Simulation summary

r²SCAN+rVV10 run on Rb2S2 (space group P-62m, hexagonal) finished: mean Bader charge (Rb) = 0.80 e, mean Bader charge (S) = -0.80 e
r²SCAN run on Ca2GeS3 (space group Immm, orthorhombic) finished: mean Bader charge (Ca) = 1.51 e, mean Bader charge (Ge) = 0.90 e, mean Bader charge (S) = -1.31 e
r²SCAN+rVV10 run on Na4Ac3NpS8 (space group R-3m, rhombohedral) finished: mean Bader charge (Na) = 0.87 e, mean Bader charge (Ac) = 2.04 e, mean Bader charge (Np) = 1.90 e, mean Bader charge (S) = -1.43 e
r²SCAN+rVV10 run on C3H18ClLaNO13P3 (space group Cc, monoclinic) finished: mean Bader charge (N) = -1.04 e, mean Bader charge (H) = 0.45 e, mean Bader charge (La) = 2.37 e, mean Bader charge (C) = -0.38 e, mean Bader charge (P) = 3.68 e, mean Bader charge (O) = -1.43 e
r²SCAN+rVV10 run on KAgPaTe3 (space group Cmcm) finished: mean Bader charge (K) = 0.81 e, mean Bader charge (Ag) = -0.01 e, mean Bader charge (Pa) = 1.91 e, mean Bader charge (Te) = -0.91 e
r²SCAN run on Rh5CuZn6 (space group Immm, orthorhombic) finished: mean Bader charge (Rh) = -0.52 e, mean Bader charge (Cu) = 0.04 e, mean Bader charge (Zn) = 0.43 e
r²SCAN+rVV10 run on AgHgBrF2 (space group P21/m, monoclinic) finished: mean Bader charge (Ag) = 0.71 e, mean Bader charge (Hg) = 1.06 e, mean Bader charge (Br) = -0.34 e, mean Bader charge (F) = -0.72 e
r²SCAN run on Nb3Co8Al (space group P3m1) finished: mean Bader charge (Nb) = 0.94 e, mean Bader charge (Co) = -0.49 e, mean Bader charge (Al) = 1.12 e
r²SCAN run on Y2Mn3Ge5 (space group Ibam, orthorhombic) finished: mean Bader charge (Y) = 1.68 e, mean Bader charge (Mn) = 0.27 e, mean Bader charge (Ge) = -0.83 e
r²SCAN+rVV10 run on Au4Sb2Te3 (space group C2/m, monoclinic) finished: mean Bader charge (Au) = -0.35 e, mean Bader charge (Sb) = 0.59 e, mean Bader charge (Te) = 0.08 e
r²SCAN+rVV10 run on C9H9ClCuN5 (space group P-1) finished: mean Bader charge (Cu) = 0.75 e, mean Bader charge (C) = 0.24 e, mean Bader charge (N) = -0.61 e, mean Bader charge (H) = 0.09 e, mean Bader charge (Cl) = -0.70 e
r²SCAN run on Ta6Nb5Al (space group Immm, orthorhombic) finished: mean Bader charge (Ta) = -0.09 e, mean Bader charge (Nb) = 0.12 e, mean Bader charge (Al) = -0.05 e
r²SCAN run on EuMnOTe2 (space group C2/m) finished: mean Bader charge (Eu) = 1.68 e, mean Bader charge (Mn) = 1.09 e, mean Bader charge (O) = -1.33 e, mean Bader charge (Te) = -0.72 e
r²SCAN run on Mn4GaGeC2 (space group P-6m2) finished: mean Bader charge (Mn) = 0.86 e, mean Bader charge (Ga) = -0.28 e, mean Bader charge (Ge) = -0.45 e, mean Bader charge (C) = -1.36 e
r²SCAN+rVV10 run on RbTlMgCl4 (space group P21/m, monoclinic) finished: mean Bader charge (Rb) = 0.88 e, mean Bader charge (Tl) = 0.75 e, mean Bader charge (Mg) = 1.71 e, mean Bader charge (Cl) = -0.83 e
r²SCAN+rVV10 run on Cs4BaU3S12 (space group Im-3m, cubic) finished: mean Bader charge (Cs) = 0.83 e, mean Bader charge (Ba) = 1.45 e, mean Bader charge (U) = 2.18 e, mean Bader charge (S) = -0.94 e
r²SCAN run on K7CaGd2B15O30 (space group R32, rhombohedral) finished: mean Bader charge (K) = 0.89 e, mean Bader charge (Ca) = 1.65 e, mean Bader charge (Gd) = 2.26 e, mean Bader charge (B) = 2.42 e, mean Bader charge (O) = -1.62 e
r²SCAN+rVV10 run on BaAl4Te7 (space group Pc, monoclinic) finished: mean Bader charge (Ba) = 1.51 e, mean Bader charge (Al) = 1.98 e, mean Bader charge (Te) = -1.35 e
r²SCAN+rVV10 run on Cs3Ag2Br6 (space group I4/mmm, tetragonal) finished: mean Bader charge (Cs) = 0.85 e, mean Bader charge (Ag) = 0.57 e, mean Bader charge (Br) = -0.61 e
r²SCAN+rVV10 run on C12H12F4I2N2 (space group P-1, triclinic) finished: mean Bader charge (C) = 0.33 e, mean Bader charge (H) = 0.03 e, mean Bader charge (N) = -1.06 e, mean Bader charge (I) = 0.27 e, mean Bader charge (F) = -0.69 e
r²SCAN run on CaGaGe (space group Pnma) finished: mean Bader charge (Ca) = 1.35 e, mean Bader charge (Ga) = -0.20 e, mean Bader charge (Ge) = -1.15 e
r²SCAN run on TiPdBi (space group I4/mmm) finished: mean Bader charge (Ti) = 1.19 e, mean Bader charge (Pd) = -0.95 e, mean Bader charge (Bi) = -0.24 e
r²SCAN run on ScMg2Rh2 (space group Cmmm, orthorhombic) finished: mean Bader charge (Sc) = 1.56 e, mean Bader charge (Mg) = 1.29 e, mean Bader charge (Rh) = -2.07 e
r²SCAN+rVV10 run on Sr2NpSe4 (space group Pbam, orthorhombic) finished: mean Bader charge (Sr) = 1.52 e, mean Bader charge (Np) = 1.93 e, mean Bader charge (Se) = -1.24 e